Simulation summary

compound & symmetry & case & functional & remark & result \\
\hline
tetragonal tungstia & No. 129 & magnesium incorporated on the tungsten sublattice, 1 in 8 & r2SCAN & - & a-axis lattice constant 5.385 Å; cell length c 3.905 Å; avg. dopant–NN distance (6 neighbors) 1.988 Å; ΔV/V (per-atom volumes) 1.008 % \\
Ba3Ho4O9 & R32 & (0001) surface, ending in Ho over 3 O, from the bulk band edges & HSE06 & 4f levels left out & E_vac − E_VBM 2.7 eV \\
YTi4Rh5 & P4/mmm & - & r2SCAN & - & EFG Vzz (Y) -13.6 ×10²¹ V/m²; EFG asymmetry (Y) 0.00 \\
CaMnF6 & R-3m & on the lattice of SrMnF6 & HSE06 & - & magnetization M 0.4 μB/atom \\